r2SCAN+rVV10 gives Sr$_{2}$Ga$_{2}$O$_{5}$ (strontium gallium oxide) [Pbca] a depth of the self-trapped hole's level of 2.00 eV and a hole self-trapping energy of 0.808 eV.